First-principles data

Compound; Symmetry; Case; Theory; Remark; Result; observed
La₄N₄NiPd; Cmmm; (001)-plane biaxial strain: +3.6%; GAM; -; electronic DOS in a window of about ±0.2 eV centered on the Fermi energy 0.244 states/eV per atom; -
A-type La₂O₃; -; Zr–Sr complex (Zr_La–Sr_La); PBE0; the host may rearrange around Sr_La–Zr_La(+1); (+1/0) defect level above the top of the valence band 1.13 eV; -
ErO₂S₃U₂; I4/mmm; -; r2SCAN meta-GGA; -; "mean Bader atomic volume of erbium 14.7 Å^3; mean Bader atomic volume of uranium 18.3 Å^3; mean Bader atomic volume of oxygen 10.8 Å^3; mean Bader atomic volume of sulfur 27.1 Å^3"; -
As₂K₂Sn; Ibam; -; HSE06 hybrid DFT; -; calculated Eg 1.6 eV; -
Fe₄PdTi₅; P4/mmm; -; r2SCAN meta-GGA; -; "plasma energy 3.39 eV; rms Fermi velocity ⟨v_F²⟩^(1/2) 3.10 ×10⁵ m/s; ρ0λ product 16.2 ×10⁻¹⁶ Ω m²; plasma frequency along the direction where it is lowest 0.98 eV; maximum plasma frequency 4.10 eV; product of resistivity and electron mean free path along the most favourable axis 11.3 ×10⁻¹⁶ Ω m²"; -
Mg2TlIn5Si2As2P8; P-421m; -; G0W0@r²SCAN (with r²SCAN's spin-orbit coupling added); -; "smallest direct bandgap in single-shot GW (G₀W₀) with spin–orbit effects 1.15 eV; smallest vertical gap minus band gap by single-shot GW including spin-orbit effects 0.00 eV"; -
Bi₂HfRh₂Ti; Pm; -; r2SCAN meta-GGA; -; bulk modulus 137 GPa; -
AsBaNi; P2₁3; -; r2SCAN meta-GGA; -; "plasma energy 1.59 eV; rms Fermi velocity ⟨v_F²⟩^(1/2) 2.30 ×10⁵ m/s; ρ0λ product 49.4 ×10⁻¹⁶ Ω m²"; -
Ag₂GeSTe₂; Cmc2₁; (010) surface, d_slab = 7.3 Å; DFT (PBEsol); -; surface energy γ 0.2 J/m2; -
AlN; P4₂/mnm; -; DFT (PBEsol); -; "lowest zone-center optical phonon frequency (negative if imaginary) 142.6 cm⁻¹; average lattice thermal conductivity at 300 K 216.1 W/(m·K); phonon thermal conductivity perpendicular to the c-axis at 300 K 187.0 W/(m·K); lattice thermal conductivity κL along c at 300 K 274.3 W/(m·K); direction-averaged lattice contribution to the thermal conductivity at 300 K with every element isotopically pure 216.3 W/(m·K)"; "AlN (P63mc): thermal conductivity = 180 W/(m K) (ceramic, sintered); AlN (wurtzite, P63mc): thermal conductivity = 260 W/(m K), thermal conductivity = 2.85 W/(cm K) (300 K, highest measured value)"
BaRh₃Si₂; P6/mmm; -; r2SCAN meta-GGA; -; "average QTAIM charge of Ba 1.25 e; average QTAIM charge of Rh -0.78 e; average QTAIM charge of Si 0.55 e"; -
Pb₄Si₃Sn₅; P3m1; -; PET-OMat-S (machine-learned potential); -; volume per atom 34 Å^3/atom; -
Ca₄NiO₆; R3̄c; -; r²SCAN+U with spin–orbit coupling; The holes are so heavy that they may hop rather than move in bands, which the calculation assumes; "σaa/τ at zero doping and T = 900 K 0.00014 ×10¹⁸ per Ω m s; intrinsic c-axis conductivity per unit relaxation time (σc/τ) at T = 900 K 0.00015 ×10¹⁸ per Ω m s"; -
In5As4Sb; I-4; -; HSE06 hybrid DFT; -; formation energy per atom -0.3 eV/atom; -
Sc3Ga2Ge3; I4cm; (100) surface; r2SCAN meta-GGA; -; surface energy γ 1.0 J/m2; -
CdPb₂SnTe₄; P2/m; -; HSE06 hybrid DFT; -; volume per atom 32 Å^3/atom; -